Computed values

FrBiC₂O₆ [#15] by r²SCAN shifted to the HSE06 gap+SOC -> zero-frequency electronic refractive index 1.78, high-frequency relative permittivity 3.18, index of refraction at 589 nm 1.82, long-wavelength birefringence 0.090, Δn at 589 nm 0.095, constringence 34